Computed values

tetragonal AuCsCl3 perovskite (I4/mmm) / r2SCAN+rVV10 / average phonon frequency of the Cs atoms: 47 cm-1 / average phonon frequency of the Au atoms: 96 cm-1 / average phonon frequency of the Cl atoms: 162 cm-1
orthorhombic NiLaSi2 (Cmcm) / r2SCAN meta-GGA / average phonon frequency of the La atoms: 124 cm-1 / average phonon frequency of the Ni atoms: 187 cm-1 / average phonon frequency of the Si atoms: 263 cm-1
triclinic Ga2ZnTe3S (P1) / r2SCAN+rVV10 / average phonon frequency of the Zn atoms: 138 cm-1 / average phonon frequency of the Ga atoms: 167 cm-1 / average phonon frequency of the Te atoms: 112 cm-1 / average phonon frequency of the S atoms: 245 cm-1
La2MgZnS5 (Cmc21) / r2SCAN meta-GGA / average phonon frequency of the La atoms: 109 cm-1 / average phonon frequency of the Mg atoms: 216 cm-1 / average phonon frequency of the Zn atoms: 147 cm-1 / average phonon frequency of the S atoms: 227 cm-1
cubic Zn3Ni2Ge (Fd-3m) / r2SCAN meta-GGA / average phonon frequency of the Ni atoms: 189 cm-1 / average phonon frequency of the Zn atoms: 127 cm-1 / average phonon frequency of the Ge atoms: 187 cm-1
tetragonal TaON (I4_1md) / r2SCAN meta-GGA / average phonon frequency of the Ta atoms: 174 cm-1 / average phonon frequency of the O atoms: 425 cm-1 / average phonon frequency of the N atoms: 568 cm-1
triclinic IrFeSrO5 (P-1) / r2SCAN+U / phonon band center: 346 cm-1 / Debye temperature from the mean phonon frequency: 665 K / largest phonon DOS gap: 0 cm-1 / zero-point vibrational energy (ZPVE): 64.4 meV per atom / cv at 298 K: 0.371 J/g·K
Ca2GaGeN (P21/m) / r2SCAN meta-GGA / phonon band center: 218 cm-1 / Debye temperature from the mean phonon frequency: 419 K / largest phonon DOS gap: 263 cm-1 / zero-point vibrational energy (ZPVE): 40.6 meV per atom / cv at 298 K: 0.472 J/g·K
orthorhombic V2O3F (Amm2) / r2SCAN+U / average phonon frequency of the V atoms: 309 cm-1 / average phonon frequency of the O atoms: 444 cm-1 / average phonon frequency of the F atoms: 310 cm-1
monoclinic CuHo2B4O10 (P2_1/c) / r2SCAN meta-GGA / average phonon frequency of the Ho atoms: 144 cm-1 / average phonon frequency of the Cu atoms: 217 cm-1 / average phonon frequency of the B atoms: 821 cm-1 / average phonon frequency of the O atoms: 554 cm-1
CaMnF6 (R-3) / r2SCAN+U / average phonon frequency of the Ca atoms: 219 cm-1 / average phonon frequency of the Mn atoms: 389 cm-1 / average phonon frequency of the F atoms: 311 cm-1
tetragonal CrAlGeO6 (P4_2nm) / r2SCAN+U / average phonon frequency of the Al atoms: 396 cm-1 / average phonon frequency of the Cr atoms: 334 cm-1 / average phonon frequency of the Ge atoms: 255 cm-1 / average phonon frequency of the O atoms: 501 cm-1
NaSr2PuO6 (P21/c) / r2SCAN meta-GGA / average phonon frequency of the Na atoms: 215 cm-1 / average phonon frequency of the Sr atoms: 130 cm-1 / average phonon frequency of the Pu atoms: 179 cm-1 / average phonon frequency of the O atoms: 374 cm-1
Mg5Te4S (I-4m2) / r2SCAN+rVV10 / average phonon frequency of the Mg atoms: 233 cm-1 / average phonon frequency of the Te atoms: 94 cm-1 / average phonon frequency of the S atoms: 213 cm-1
hexagonal MoN (P6_3/mmc) / r2SCAN meta-GGA / average phonon frequency of the Mo atoms: 221 cm-1 / average phonon frequency of the N atoms: 512 cm-1
sulvanite-type VCu3Se4 / r2SCAN meta-GGA / average phonon frequency of the Cu atoms: 145 cm-1 / average phonon frequency of the V atoms: 297 cm-1 / average phonon frequency of the Se atoms: 166 cm-1
tetragonal TiRa3S5 (I4/mcm) / r2SCAN+rVV10 / average phonon frequency of the Ra atoms: 64 cm-1 / average phonon frequency of the Ti atoms: 304 cm-1 / average phonon frequency of the S atoms: 197 cm-1
cubic GaIrFeTi (F-43m) / r2SCAN meta-GGA / phonon band center: 206 cm-1 / Debye temperature from the mean phonon frequency: 396 K / largest phonon DOS gap: 18 cm-1 / zero-point vibrational energy (ZPVE): 38.3 meV per atom / cv at 298 K: 0.250 J/g·K
tetragonal MnSrSbF (P4/nmm) / r2SCAN meta-GGA / average phonon frequency of the Sr atoms: 117 cm-1 / average phonon frequency of the Mn atoms: 160 cm-1 / average phonon frequency of the Sb atoms: 114 cm-1 / average phonon frequency of the F atoms: 231 cm-1
tetragonal Cu2Ca4BaN4 (P4/ncc) / r2SCAN meta-GGA / average phonon frequency of the Ba atoms: 82 cm-1 / average phonon frequency of the Ca atoms: 213 cm-1 / average phonon frequency of the Cu atoms: 178 cm-1 / average phonon frequency of the N atoms: 400 cm-1
orthorhombic AlZnON (Pmc2_1) / r2SCAN meta-GGA / average phonon frequency of the Zn atoms: 180 cm-1 / average phonon frequency of the Al atoms: 446 cm-1 / average phonon frequency of the O atoms: 472 cm-1 / average phonon frequency of the N atoms: 605 cm-1
trigonal La2O2Se (P-3m1) / r2SCAN meta-GGA / average phonon frequency of the La atoms: 135 cm-1 / average phonon frequency of the O atoms: 336 cm-1 / average phonon frequency of the Se atoms: 135 cm-1
SrBiO2I (Cmcm) / r2SCAN meta-GGA / average phonon frequency of the Sr atoms: 129 cm-1 / average phonon frequency of the Bi atoms: 113 cm-1 / average phonon frequency of the O atoms: 376 cm-1 / average phonon frequency of the I atoms: 66 cm-1
CaAuAs (P63/mmc) / r2SCAN meta-GGA / phonon band center: 121 cm-1 / Debye temperature from the mean phonon frequency: 232 K / largest phonon DOS gap: 25 cm-1 / zero-point vibrational energy (ZPVE): 22.5 meV per atom / cv at 298 K: 0.232 J/g·K